First-principles data

Be$_{2}$NaRbP$_{2}$ (P$\bar{3}$m1), temperature: 300 by Boltzmann equation in r2SCAN → BTE-calculated mean phonon thermal conductivity κ$_{ph}$ at 300 K using the r²SCAN functional 8.98 W/m·K, mean phonon Γ/ω (r2SCAN, 300 K) 1.7 %, Wigner coherence term as a fraction of the total lattice thermal conductivity at 300 K (r2SCAN, Boltzmann transport) 1 %
MgY$_{2}$CBr$_{4}$ (R$\bar{3}$m), temperature: 300 by Boltzmann equation in r2SCAN+rVV10 → BTE-calculated mean phonon thermal conductivity κ$_{ph}$ at 300 K using the r²SCAN functional 5.13 W/m·K, mean fractional phonon linewidth ⟨Γ/ω⟩ at T = 300 K from vdW-corrected r²SCAN 2.1 %, Wigner coherence term as a fraction of the total lattice thermal conductivity at 300 K (r2SCAN, Boltzmann transport) 5 %
ThLaN$_{2}$Br (P2/m) by Boltzmann equation in r2SCAN+rVV10 → BTE-calculated mean phonon thermal conductivity κ$_{ph}$ at 300 K using the r²SCAN functional 6.91 W/m·K
HgGeTeO$_{6}$ (P312), temperature: 300 by Boltzmann equation in r2SCAN → BTE-calculated mean phonon thermal conductivity κ$_{ph}$ at 300 K using the r²SCAN functional 6.27 W/m·K
SmSF (P4/nmm), temperature: 300 by Boltzmann equation in r2SCAN → BTE-calculated mean phonon thermal conductivity κ$_{ph}$ at 300 K using the r²SCAN functional 5.48 W/m·K, lowest directional κ$_{L}$ at 300 K (r2SCAN) 4.83 W/m·K, κ$_{ph}$ anisotropy (most conductive over least conductive direction) at T = 300 K in r2SCAN 1.2, mean phonon Γ/ω (r2SCAN, 300 K) 2.2 %, Wigner coherence term as a fraction of the total lattice thermal conductivity at 300 K (r2SCAN, Boltzmann transport) 3 %
Be$_{4}$Na$_{4}$AsP$_{3}$ (P$\bar{6}$m2), temperature: 300 by Boltzmann equation in r2SCAN → BTE-calculated mean phonon thermal conductivity κ$_{ph}$ at 300 K using the r²SCAN functional 10.73 W/m·K, lowest directional κ$_{L}$ at 300 K (r2SCAN) 1.77 W/m·K, κ$_{ph}$ anisotropy (most conductive over least conductive direction) at T = 300 K in r2SCAN 8.6, mean phonon Γ/ω (r2SCAN, 300 K) 1.1 %, Wigner coherence term as a fraction of the total lattice thermal conductivity at 300 K (r2SCAN, Boltzmann transport) 1 %
Dy2O2Te (C2/c), temperature: 300 by Boltzmann equation in r2SCAN → BTE-calculated mean phonon thermal conductivity κ$_{ph}$ at 300 K using the r²SCAN functional 5.29 W/m·K, lowest directional κ$_{L}$ at 300 K (r2SCAN) 2.09 W/m·K, κ$_{ph}$ anisotropy (most conductive over least conductive direction) at T = 300 K in r2SCAN 3.5, mean phonon Γ/ω (r2SCAN, 300 K) 1.4 %, Wigner coherence term as a fraction of the total lattice thermal conductivity at 300 K (r2SCAN, Boltzmann transport) 4 %
NaKTe (Pnma) by Boltzmann equation in r2SCAN+rVV10 → BTE-calculated mean phonon thermal conductivity κ$_{ph}$ at 300 K using the r²SCAN functional 1.36 W/m·K, lattice thermal conductivity along the least conductive direction at 300 K (BTE, r2SCAN) 1.21 W/m·K, proportion of κ$_{lat}$ due to interband phonon tunnelling at 300 K (r2SCAN with vdW interactions) 7 %, mean fractional phonon linewidth ⟨Γ/ω⟩ at T = 300 K from vdW-corrected r²SCAN 2.5 %, max-to-min anisotropy ratio of the phonon thermal conductivity at 300 K from r²SCAN BTE calculations 1.28